Crystal & Symmetry & Theory & Remark & Result & observed \\
\hline
PaAmO$_4$ (protactinium americium oxide) & P4/mmm & r2SCAN meta-GGA & - & energy above hull 13 meV/atom; cohesive energy 7.11 eV/atom; density 11.1 g/cm³; formation energy with spin-orbit coupling -3.808 eV/atom & - \\
TlCdCoCl$_5$ (thallium cadmium cobalt chloride) & C2/c & r²SCAN+U+rVV10 & - & energy above hull 52 meV/atom; density 4.28 g/cm³; formation energy with spin-orbit coupling -1.142 eV/atom & - \\
RbC2N3 & P21/c & r2SCAN meta-GGA & - & energy above hull 0.0 meV/atom; cohesive energy 5.31 eV/atom; density 2.48 g/cm³ & - \\
CaNb2O6 & Pbam & r2SCAN meta-GGA & - & energy above hull 61 meV/atom; cohesive energy 6.62 eV/atom; density 4.54 g/cm³ & CaNb2O6 (Pbcn): density = 4.72 g/cm³ \\
K$_3$NpCl$_7$ (potassium neptunium chloride) & Cm & r²SCAN+U & - & energy above hull 29 meV/atom; density 2.81 g/cm³ & - \\
TlSmSnBr6 & P312 & r²SCAN+rVV10 & 4f levels left out & energy above hull 59 meV/atom; density 4.75 g/cm³; formation energy with spin-orbit coupling -1.389 eV/atom & - \\
Rb2TlInSe4 & I-4 & r²SCAN+rVV10 & - & energy above hull 53 meV/atom; cohesive energy 3.10 eV/atom; density 4.99 g/cm³; formation energy with spin-orbit coupling -0.911 eV/atom & - \\
C13H11BrF3NO4 & P-1 & r²SCAN+rVV10 & - & energy above hull 291 meV/atom; cohesive energy 4.89 eV/atom; density 1.84 g/cm³ & - \\
SrSn(AsO$_4$)$_2$ & C2/m & r2SCAN meta-GGA & - & energy above hull 15 meV/atom; cohesive energy 4.70 eV/atom; density 4.69 g/cm³; formation energy with spin-orbit coupling -1.900 eV/atom & - \\
LiFe2OF5 & Pc & r²SCAN+U & - & energy above hull 29 meV/atom; density 3.88 g/cm³ & - \\
LiBa$_4$CuO$_4$(CO$_3$)$_2$ & I-42m & r2SCAN meta-GGA & - & energy above hull 0.0 meV/atom; cohesive energy 5.50 eV/atom; density 5.27 g/cm³ & - \\
Zr$_2$ON$_2$ & P1 & r2SCAN meta-GGA & - & energy above hull 0.0 meV/atom; cohesive energy 7.16 eV/atom; density 5.76 g/cm³ & - \\
Na$_2$TlCrBr$_6$ (sodium thallium chromium bromide) & R3 & r²SCAN+U+rVV10 & - & energy above hull 63 meV/atom; density 4.39 g/cm³; formation energy with spin-orbit coupling -1.233 eV/atom & - \\
CaIn$_2$SnCl$_6$ (calcium indium tin chloride) & R3 & r²SCAN+rVV10 & - & energy above hull 73 meV/atom; cohesive energy 3.44 eV/atom; density 3.39 g/cm³; formation energy with spin-orbit coupling -1.553 eV/atom & - \\
K3Y2ScO6 & C2/m & r2SCAN meta-GGA & - & energy above hull 13 meV/atom; cohesive energy 5.66 eV/atom; density 3.96 g/cm³ & - \\
K$_2$MgBeAs$_2$ (potassium magnesium beryllium arsenide) & Ibam & r2SCAN meta-GGA & - & energy above hull 75 meV/atom; cohesive energy 2.79 eV/atom; density 3.02 g/cm³ & - \\
intermetallic La$_3$Sc$_5$ & Cmmm & r2SCAN meta-GGA & - & energy above hull 98 meV/atom; cohesive energy 3.89 eV/atom; density 4.60 g/cm³ & - \\
C8H16Cl3N4S2Sb & P-1 & r²SCAN+rVV10 & - & energy above hull 176 meV/atom; cohesive energy 4.14 eV/atom; density 1.87 g/cm³; formation energy with spin-orbit coupling -0.287 eV/atom & - \\
MgV$_3$O$_7$ (magnesium vanadium oxide) & Pnma & r²SCAN+U & - & energy above hull 30 meV/atom; density 3.65 g/cm³ & - \\
C$_{32}$H$_{32}$N$_2$ & P-1 & r²SCAN+rVV10 & - & energy above hull 135 meV/atom; cohesive energy 5.05 eV/atom; density 1.33 g/cm³ & - \\
Ba$_3$Te$_2$Se & P-3m1 & r²SCAN+rVV10 & - & energy above hull 11 meV/atom; cohesive energy 4.59 eV/atom; density 5.08 g/cm³; formation energy with spin-orbit coupling -2.192 eV/atom & - \\
half-Heusler HfNiPb & - & r2SCAN meta-GGA & - & energy above hull 0.0 meV/atom; cohesive energy 5.01 eV/atom; density 12.62 g/cm³; formation energy with spin-orbit coupling -0.403 eV/atom & - \\
intermetallic Gd$_3$Au$_3$Bi$_4$ & I-43d & r²SCAN+rVV10 & - & energy above hull 0.0 meV/atom; cohesive energy 4.22 eV/atom; density 12.24 g/cm³; formation energy with spin-orbit coupling -0.746 eV/atom & - \\
La$_4$Hf$_3$O$_{12}$ (lanthanum hafnium oxide) & P-1 & r2SCAN meta-GGA & - & energy above hull 87 meV/atom; cohesive energy 7.37 eV/atom; density 7.66 g/cm³; formation energy with spin-orbit coupling -3.737 eV/atom & - \\